CsErO<sub>2</sub> (P6<sub>3</sub>/mmc, #194) / PBEsol, with HSE06's band energies / weighted electron mobility μ(m*<sub>DOS</sub>/m<sub>e</sub>)^(3/2): 63 cm2/V·s / μ<sub>e</sub> ∥ c in a uniaxial crystal: 33 cm2/V·s